Simulation summary

Boltzmann equation in r2SCAN run on dilead oxide sulfate (Pb2O(SO4)) (C2/m, no. 12) finished: mean relative phonon linewidth at 300 K (r2SCAN) = 23.3 %